- Ag3Ga4 (C2/m): r2SCAN meta-GGA resistivity × MFP, worst axis 14.3 ×10⁻¹⁶ Ω m²
- ordered ScHf0.5Zr0.5 (R3m): r2SCAN meta-GGA resistivity × MFP, worst axis 26.7 ×10⁻¹⁶ Ω m², transport spin polarisation 2 %
- Zr13Ti2 (P-1): r2SCAN meta-GGA resistivity × MFP, worst axis 20.1 ×10⁻¹⁶ Ω m²
- Ti3Fe5As4 (Pm): r2SCAN meta-GGA resistivity × MFP, worst axis 77.9 ×10⁻¹⁶ Ω m²
- Mg2AuGa2 (C2/m): r2SCAN meta-GGA resistivity × MFP, worst axis 23.3 ×10⁻¹⁶ Ω m²
- CaMnAgP (P4/nmm): r2SCAN meta-GGA resistivity × MFP, worst axis 34.3 ×10⁻¹⁶ Ω m²
- ordered LiAg2In0.5Ga0.5 (P4/mmm): r2SCAN meta-GGA resistivity × MFP, worst axis 11.3 ×10⁻¹⁶ Ω m²
- Ca2Pt2ZnSn3 (Cm): r2SCAN meta-GGA resistivity × MFP, worst axis 32.8 ×10⁻¹⁶ Ω m²
- LaMnSe3 (Pnma): r2SCAN meta-GGA resistivity × MFP, worst axis 104 ×10⁻¹⁶ Ω m², transport spin polarisation 100 %
- MgPdIn4 (Cmcm): r2SCAN meta-GGA resistivity × MFP, worst axis 26.2 ×10⁻¹⁶ Ω m²
- Y4PS2 (C2/m): r2SCAN meta-GGA resistivity × MFP, worst axis 40.4 ×10⁻¹⁶ Ω m²
- Fe5Co (P-1): r2SCAN meta-GGA resistivity × MFP, worst axis 10.1 ×10⁻¹⁶ Ω m², transport spin polarisation 57 %
- La2ON (P-3m1): r2SCAN meta-GGA resistivity × MFP, worst axis 28.7 ×10⁻¹⁶ Ω m²
- TiNi4Si2 (P4_2/mnm): r2SCAN meta-GGA resistivity × MFP, worst axis 26.0 ×10⁻¹⁶ Ω m²
- Ca3Pt8Ag (R3m): r2SCAN meta-GGA resistivity × MFP, worst axis 14.0 ×10⁻¹⁶ Ω m²
- Ti2In5 (P4/mbm): r2SCAN meta-GGA resistivity × MFP, worst axis 49.6 ×10⁻¹⁶ Ω m²
- Nb6V2W (P-1): r2SCAN meta-GGA resistivity × MFP, worst axis 13.8 ×10⁻¹⁶ Ω m²
- Sr2NiSn6 (Amm2): r2SCAN meta-GGA resistivity × MFP, worst axis 118 ×10⁻¹⁶ Ω m²
- Y2Pd2Cu (C2/m): r2SCAN meta-GGA resistivity × MFP, worst axis 23.9 ×10⁻¹⁶ Ω m²
- Ba2In2Ga (C2/m): r2SCAN meta-GGA resistivity × MFP, worst axis 115 ×10⁻¹⁶ Ω m²
- V3Mn2Ru (P4/mmm): r2SCAN meta-GGA resistivity × MFP, worst axis 16.6 ×10⁻¹⁶ Ω m², transport spin polarisation 41 %
- Fe3Pd12Pt (P4/mmm): r2SCAN meta-GGA resistivity × MFP, worst axis 15.4 ×10⁻¹⁶ Ω m², transport spin polarisation 55 %
- LaPt2Sb2 (P4/nmm): r2SCAN meta-GGA resistivity × MFP, worst axis 47.8 ×10⁻¹⁶ Ω m²
- Hf2Rh3 (C2/m): r2SCAN meta-GGA resistivity × MFP, worst axis 28.2 ×10⁻¹⁶ Ω m²
- niobium ditelluride (R3m): r2SCAN+rVV10 resistivity × MFP, worst axis 205 ×10⁻¹⁶ Ω m², transport spin polarisation -29 %
- La2Pd5Zn (I4mm): r2SCAN meta-GGA resistivity × MFP, worst axis 30.6 ×10⁻¹⁶ Ω m²
- Ca2Cu3Al2 (C2/m): r2SCAN meta-GGA resistivity × MFP, worst axis 35.7 ×10⁻¹⁶ Ω m²
- Ni3Ir (Cmmm): r2SCAN meta-GGA resistivity × MFP, worst axis 7.29 ×10⁻¹⁶ Ω m², transport spin polarisation 6 %
- Zr2Cd (I4/mmm): r2SCAN meta-GGA resistivity × MFP, worst axis 17.9 ×10⁻¹⁶ Ω m²
- EuRu2GeAs (I4mm): r2SCAN meta-GGA resistivity × MFP, worst axis 20.7 ×10⁻¹⁶ Ω m², transport spin polarisation -18 %
- Ni3Pt (Cmcm): r2SCAN meta-GGA resistivity × MFP, worst axis 8.26 ×10⁻¹⁶ Ω m², transport spin polarisation 32 %
- Mg2In2Bi3 (P-1): r2SCAN+rVV10 resistivity × MFP, worst axis 73.1 ×10⁻¹⁶ Ω m²